| crystal | space group | theory | remark | result |
|---|---|---|---|---|
| Al1 Br3 | P21/c, No. 14 | BLYP | it relaxed far from the starting structure | cell volume V 2437 Å³; number of atoms in the cell 16 |
| F | P21/c, No. 14 | rev-vdW-DF2 | doubtful | cell volume V 60.91 Å³; number of atoms in the cell 4 |
| Ca2 Ge1 O6 Zr1 | Amm2, No. 38 | MACE-MPA-0 (machine-learned potential) | doubtful: it relaxed to a cell whose proportions differ from the given one's by over 8% | cell volume V (20 atoms) 279.9 Å³ |
| 12R-PbI2 | R-3m, No. 166 | optB88-vdW | - | cell volume V (hexagonal axes) 773.7 Å³; number of atoms in the cell 18; volume per atom 42.98 Å³ |
| Mn3 Na1 O8 Y1 | P3m1, No. 156 | PBE+U | - | cell volume V (Z = 1) 152.6 Å³ |
| ZnAlON | Pmc21 | r2SCAN | - | cell volume V 88.16 Å³; number of formula units Z 2 |
| Al2 As3 Ga1 | P3m1, No. 156 | PBEsol | - | cell volume V 136.7 Å³; number of atoms in the cell 6; volume per atom 22.79 Å³ |
| CsBaBi2 | Pmmm | r2SCAN | - | cell volume V 181.8 Å³; number of formula units Z 1 |
| post-aragonite CaCO3 | Pmmn | r2SCAN | - | cell volume V 105.3 Å³; number of atoms in the cell 10 |
| Co1 Cu1 Pt1 Ti1 | P21/m, No. 11 | HSE06 | - | cell volume V (8 atoms) 105.2 Å³; volume per atom 13.15 Å³ |
| K16Cd8Te15 | C2 | r2SCAN+rVV10 | - | cell volume V (156 atoms) 5870 Å³ |
| TaNbCN | P4/mmm | PET-OMat-S (machine-learned potential) | - | cell volume V 44.53 Å³; number of formula units Z 1 |
| In1 S6 Sb2 Sc1 | R3m, No. 160 | BEEF-vdW | - | cell volume V (hexagonal axes, 30 atoms) 753.5 Å³ |
| Cu1 Sr1 Zn4 | Cmmm, No. 65 | r2SCAN | - | cell volume V 212.4 Å³; number of atoms in the cell 12 |
| A15 V3Ir | - | r2SCAN | - | cell volume V (8 atoms) 108.0 Å³ |
| Al5 Pt4 Rh1 | P4/m, No. 83 | r2SCAN | - | cell volume V (Z = 1) 142.1 Å³ |
| Si1 Sn1 | Imm2, No. 44 | GFN1-xTB (tight binding) | - | cell volume V 325.3 Å³; number of formula units Z 6 |
| low cristobalite (SiO2) | - | non-SCC DFTB (tight binding) | - | cell volume V (12 atoms) 162.3 Å³; volume per atom 13.53 Å³ |
| Cl1 H2 Lu1 O2 | P21/m, No. 11 | HSE06 | - | cell volume V 140.8 Å³; number of formula units Z 2 |
| Bi1 In10 Sn4 | I4/m, No. 87 | BLYP | doubtful: it relaxed to a cell whose proportions differ from the given one's by over 8% | cell volume V (30 atoms) 1102 Å³ |
| Cu1 F12 Rb2 Zn3 | P21/m, No. 11 | r2SCAN | - | cell volume V 521.3 Å³; number of formula units Z 2 |
| As4 Ga3 In1 | Amm2, No. 38 | HSE06 | - | cell volume V 388.8 Å³; number of formula units Z 2 |
| Hg3 Se1 Te2 | P3m1, No. 156 | PBE+D3(BJ) | - | cell volume V (12 atoms) 404.1 Å³ |
| Al2 Ga3 In1 Sb6 | P3m1, No. 156 | PBEsol | - | cell volume V 356.9 Å³; number of atoms in the cell 12 |